Calculated properties

Q: What does SG4 give for tetragonal CdTiTa [P4/nmm, tetragonal]?
A: The unit cell volume is 109.0 Å³, the number of formula units Z is 2 and the volume per atom is 18.17 Å³.

Task: estimate the DFT-LDA result for spinel copper cobalt sulfide.
Answer: unit cell volume 788.4 Å³, number of atoms in the cell 56 and volume per atom 14.08 Å³

Task: estimate the r2SCAN meta-GGA result for orthorhombic Na2SrCaF8 [Imm2, orthorhombic].
Answer: unit cell volume 335.5 Å³ and number of atoms in the cell 24

Q: What does PBEsol+D3(BJ) give for trigonal Ba2ZnH6 [P-3m1, trigonal]?
A: The cell volume V is 109.9 Å³ and the number of atoms in the cell is 9.

Q: What does r2SCAN meta-GGA give for orthorhombic Mn2Fe4AlS8 [Amm2, orthorhombic]?
A: The cell volume V (Z = 2) is 609.0 Å³ and the volume per atom is 20.30 Å³.

Q: What does DFT (PBEsol) give for In2GaAlN4 [Pm]?
A: The volume of the conventional unit cell is 105.2 Å³, the number of formula units Z is 1 and the volume per atom is 13.14 Å³.

Q: What does r²SCAN+rVV10 give for trigonal NaBa2Pt [P3m1, trigonal]?
A: The unit cell volume is 187.6 Å³ and the number of atoms in the cell is 4.

Q: What does r²SCAN+rVV10 give for MoBr6 [R-3]?
A: The unit cell volume (hexagonal axes) is 599.3 Å³, the number of atoms in the cell is 21 and the volume per atom is 28.54 Å³.

Q: What does r2SCAN meta-GGA give for Ac2O3 [P-3m1]?
A: The conventional cell volume is 91.75 Å³ and the number of formula units Z is 1.

Task: estimate the DFT (PBEsol) result for tetragonal Pt5AgSi [P4/mmm, tetragonal].
Answer: conventional cell volume 107.5 Å³ and number of formula units Z 1

Q: What does PET-OMat-S (machine-learned potential) give for tetragonal Ti4MnPd3 [P4/mmm, tetragonal]?
A: The volume of the unit cell (8 atoms) is 121.1 Å³.

Task: estimate the PET-OMat-S (machine-learned potential) result for RuIrAg2Al5 [Pmm2].
Answer: conventional cell volume 167.6 Å³ and number of formula units Z 1